{"formula": "CsTiVF6", "sg": "Imma", "case": "element: V", "xc": "PBEsol+U+V", "mean Hubbard parameter U from linear-response calculations [eV]": 6.56, "mean extended Hubbard parameter V for metal–ligand pairs (linear response) [eV]": 1.55, "d-state share of the valence band edge calculated with PBEsol+U+V [%]": 77}
{"formula": "MnRuO4", "sg": "I41/a", "case": "element: Ru", "xc": "PBEsol+U+V", "mean Hubbard parameter U from linear-response calculations [eV]": 5.86, "mean extended Hubbard parameter V for metal–ligand pairs (linear response) [eV]": 1.50, "d-state share of the valence band edge calculated with PBEsol+U+V [%]": 17}